Y2Mg3Au9 [C222] was studied in r2SCAN, where its 450 nm reflectance equals 55 %, its 550 nm reflectance equals 64 %, its 633 nm reflectance equals 61 % and its 650 nm reflectance equals 61 %.
Within r2SCAN, CuS2O7 [P-1, #2] is found to have a hole effective mass mh* at 4° from [100] of 12 m_e.
a (001)-oriented CaCO3 surface [P-1, #2] (terminated by O over O and CaC) was studied in r2SCAN, where its outward displacement of the outermost O atoms relative to the slab centre equals -0.27 Å.
Within r2SCAN, Pd12Y3Sb [P4/mmm, #123] is found to have a computed E_gap with SO coupling of 0.00 eV.
InAl5As4P2 [P3m1] was studied in r2SCAN, where its average electron effective mass equals 0.40 m_e.
Ni3CuMo2Ti6 [I4mm, #107] was studied in r2SCAN+rVV10, where its ΔHf equals -0.23 eV/atom.
Cu4PtMg [F-43m, #216] was studied in r2SCAN, where its 450 nm reflectance equals 63 %, its 550 nm reflectance equals 63 %, its 633 nm reflectance equals 62 % and its 650 nm reflectance equals 62 %.
AuZr2Y [P4mm, #99] was studied in PBEsol, where its computed band gap Eg equals 0.00 eV.
Within r2SCAN+rVV10, LuFrPo2 [R-3m, #166] is found to have a hull distance of 0.0 meV atom⁻¹, a density of 8.27 g/cm³ and a formation energy E_f calculated with spin–orbit coupling (SOC) of -1.160 eV/atom.
Within r2SCAN, Cu4Sc3Ge4 [Immm, #71] is found to have a mean Bader charge on scandium atoms of 1.57 e, a mean Bader charge on copper atoms of -0.26 e and a mean Bader charge on germanium atoms of -0.92 e.
Cl on O's site next to Si on Al's site in alpha-Al2O3 [R-3c] was studied in HSE06 (remark: some electrons of Si_Al(-2) may be the host's own), where its binding energy for Cl_O (q = +1) + Si_Al (q = -2) ⇌ (Cl_O–Si_Al) (q = -1) (positive if bound) equals 2.01 eV.
Within r2SCAN+SOC, ZrAl3-type Pd3In [I4/mmm] (remark: The undoped crystal's own electrons and holes change the coefficient by 10 μV/K or more up to 10²¹ per cm³ at 300 K, up to 10²¹ at 600 K and up to 10²¹ at 900 K, and the second set's often at heavier doping and lower temperature too. Those values, of which some even have their sign reversed, hang on the overlap, and on giving electrons and holes the same relaxation time) is found to have an intrinsic Seebeck coefficient along the a axis at 300 K of 4 μV/K, an intrinsic Seebeck coefficient along the a axis at 600 K of 1 μV/K, an intrinsic Seebeck coefficient along the a axis at 900 K of -8 μV/K, a Sc (undoped, 300 K) of 7 μV/K, a Sc (undoped, 600 K) of 0 μV/K and a Sc (undoped, 900 K) of -22 μV/K.
half-Heusler SnCoNb was studied in r2SCAN (remark: signs depend on the cell's orientation), where its linear electro-optic coefficient r41 equals -1.98 pm/V.
Within r2SCAN, In2AuY [I4/mmm, #139] is found to have an imaginary part of the interband dielectric function at 0.5 eV of 66, an imaginary part of the interband dielectric function at 0.75 eV of 61, an imaginary part of the interband dielectric function at 1 eV of 58, an imaginary part of the interband dielectric function at 1.25 eV of 57, an imaginary part of the interband dielectric function at 1.5 eV of 40 and an imaginary part of the interband dielectric function at 2 eV of 19.
Ruddlesden-Popper Fe2Sr3O6 (element: Fe) was studied in PBEsol+U+V (U and V by linear response), where its largest atomic magnetic moment from PBEsol+U+V equals 3.64 μ_B.
Within evGW@r2SCAN, Zn5MgSe6 [P3m1, #156] is found to have a computed band gap Eg of 3.15 eV.
Within HSE06, MnTiNbSe4 [P1] is found to have a computed minimum direct energy gap of 0.84 eV.
Pb3O4 [Pbam, #55] (uniaxial strain ∥ [010]: +4.5%) was studied in r2SCAN, where its lowest zone-center optical phonon frequency (negative if imaginary) equals 29.84 cm⁻¹, its average high-frequency dielectric constant equals 5.820 and its long-wavelength index of refraction (isotropic average) equals 2.413. In the lab, unstrained Pb3O4 (P42/mbc) shows a refractive index of 2.4 (pigment, visible light).
Within r2SCAN, TaLiO3 [P-1, #2] (temperature: 300 K) is found to have an upper cut-off frequency enclosing 50% of the integrated spectral thermal conductivity κ(ω) of 56 cm⁻¹ and an upper cut-off frequency enclosing 90% of the integrated spectral thermal conductivity κ(ω) of 153 cm⁻¹.
Within r2SCAN+rVV10, AlNi5Te2 [I4/mmm, #139] is found to have an energy per unit area required to peel a layer from the bulk of 26.2 meV Å⁻², a layer exfoliation energy (ΔE_exf) of 43 meV atom⁻¹, a monolayer DOS at EF of 0.33 per eV per atom, a work function of the layer of 4.42 eV and a monolayer thickness excluding van der Waals radii of 6.86 Å.
AlCr [Fd-3m, #227] (biaxial ε∥ = -1.5%, (110) plane) was studied in PET-OMat-S (machine-learned potential), where its elastic strain energy equals 5.672 meV atom⁻¹ and its average in-plane stress (tensile positive) equals -4.726 GPa.
PdV3 [Cmmm, #65] was studied in SevenNet-l3i5 (machine-learned potential) (remark: without LO-TO splitting), where its ω_max(Γ) equals 320 cm⁻¹.
ZrYF6 [Fm-3m, #225] (uniaxial strain ∥ [110]: +1.5%) was studied in OFR2, where its electronic density of states near the Fermi level (within about 0.2 eV) equals 0.946 states/eV per atom.
Within r2SCAN, Sc5BS4 [I4/m, #87] is found to have an imaginary part of the interband dielectric function at 0.5 eV of 14, an imaginary part of the interband dielectric function at 0.75 eV of 5.5, an imaginary part of the interband dielectric function at 1 eV of 2.7, an imaginary part of the interband dielectric function at 1.25 eV of 2.4, an imaginary part of the interband dielectric function at 1.5 eV of 5.9 and an imaginary part of the interband dielectric function at 2 eV of 9.0.